First-principles data

| crystal | symmetry | method | cell volume V (Z = 4) [Å³] |
|---|---|---|---|
| SrSiAs2 | I-42d | PBEsol | 396.2 |